Computed values

Ca2BN2Br (R-3m) | r2SCAN | in-plane electron effective mass m*ab 0.40 m0 | me* along c 0.51 m0
Ca10Al6Si13N30 (P1) | r2SCAN | m*_DOS (electrons) 1.6 m0 | effective conduction band density of states (300 K) 4.9e+19 per cm³ | energy of the next conduction band above the lowest one 0.24 eV | hole effective mass 23 m0 | density of states effective mass of holes 10 m0 | effective density of states in the valence band at 300 K 8e+20 per cm³